{"formula": "Li₄Ag₂ZnSn", "sg": "R3m, No. 160", "xc": "GGA-PBEsol", "conventional cell volume (hexagonal axes, Z = 3) [Å³]": 383.3}
{"formula": "hafnium germanate", "sg": "I4₁/amd, No. 141", "xc": "MACE-MPA-0+D3(BJ) (machine-learned potential)", "conventional cell volume (24 atoms) [Å³]": 280.7, "volume per atom [Å³]": 11.69}
{"formula": "BaPd₂Zn", "sg": "Pmmn, No. 59", "xc": "HSE06 hybrid DFT", "conventional cell volume [Å³]": 190.8, "number of atoms in the cell": 8}
{"formula": "Eu₄Bi₂O", "sg": "I4/mmm, No. 139", "xc": "r2SCAN+rVV10", "conventional cell volume (14 atoms) [Å³]": 405.2}
{"formula": "BaFeO₆I", "sg": "P312, No. 149", "xc": "r2SCAN meta-GGA", "remark": "not the ground state", "conventional cell volume [Å³]": 136.6, "number of atoms in the cell": 9}
{"formula": "SnGe2SiO8", "sg": "P-4", "xc": "GGA-PBEsol", "conventional cell volume (12 atoms) [Å³]": 202.4}
{"formula": "VAl", "sg": "R3̄m, No. 166", "xc": "PET-MAD-S 1.6 (machine-learned potential)", "conventional cell volume (hexagonal axes) [Å³]": 84.43, "number of formula units Z": 3}
{"formula": "Ge₇Se₁₂F₄", "sg": "I4̄, No. 82", "xc": "HSE06+D3", "conventional cell volume (46 atoms) [Å³]": 1107}
{"formula": "B2 PdAl", "sg": "Pm-3m", "xc": "DFT-LDA", "conventional cell volume (2 atoms) [Å³]": 27.62}
{"formula": "La₁₂AlSn₃", "sg": "P4/mmm, No. 123", "xc": "GGA-PBEsol", "conventional cell volume [Å³]": 480.4, "number of atoms in the cell": 16}
{"formula": "Ta₆Ni₃Pt", "sg": "Amm2, No. 38", "xc": "r2SCAN meta-GGA", "conventional cell volume [Å³]": 311.5, "number of formula units Z": 2, "volume per atom [Å³]": 15.58}
{"formula": "iridium monoboride", "sg": "P6₃/mmc, No. 194", "xc": "PBEsol+SOC", "conventional cell volume [Å³]": 41.22, "number of atoms in the cell": 4}
{"formula": "RhPd3Zn4", "sg": "P4/mmm", "xc": "PET-OMat-S (machine-learned potential)", "conventional cell volume (Z = 1) [Å³]": 113.8}
{"formula": "In₃GaAs₃Sb", "sg": "Cm, No. 8", "xc": "SevenNet-0 (machine-learned potential)", "conventional cell volume [Å³]": 475.6, "number of formula units Z": 2}
{"formula": "RuPd₈", "sg": "I4/mmm, No. 139", "xc": "MS1", "conventional cell volume (Z = 2) [Å³]": 263.5}
{"formula": "Hf2Li", "sg": "I4/mmm", "xc": "GGA-PBEsol", "conventional cell volume (Z = 2) [Å³]": 122.1}
{"formula": "AuGeAs₂", "sg": "C2/m, No. 12", "xc": "MACE-MPA-0 (machine-learned potential)", "conventional cell volume (8 atoms) [Å³]": 168.2}
{"formula": "ordered Sc₂Sn₀.₂₅Si₁.₇₅O₇", "sg": "Cm, No. 8", "xc": "r2SCAN0", "conventional cell volume [Å³]": 1027, "number of atoms in the cell": 88, "volume per atom [Å³]": 11.67}
{"formula": "ordered Mg₀.₈Cd₀.₂Se", "sg": "R3m, No. 160", "xc": "GGA-PBE", "conventional cell volume (hexagonal axes) [Å³]": 824.2, "number of atoms in the cell": 30}
{"formula": "In₂MnSnS₄", "sg": "I4̄2m, No. 121", "xc": "GGA-PBEsol", "conventional cell volume (16 atoms) [Å³]": 369.3}
{"formula": "SrBON", "sg": "R3̄c, No. 167", "xc": "r2SCAN meta-GGA", "conventional cell volume (hexagonal axes, Z = 18) [Å³]": 923.0}
{"formula": "TaNb3N4", "sg": "Pmm2", "xc": "GGA-PBEsol", "conventional cell volume (8 atoms) [Å³]": 83.47, "volume per atom [Å³]": 10.43}
{"formula": "Zr₂SO₃I₄", "sg": "P1, No. 1", "xc": "HSE06+D3", "conventional cell volume (Z = 1) [Å³]": 286.2}
{"formula": "lead nickel tungstate", "sg": "Fm3̄m, No. 225", "xc": "r2SCAN+U", "conventional cell volume (Z = 4) [Å³]": 503.2, "volume per atom [Å³]": 12.58}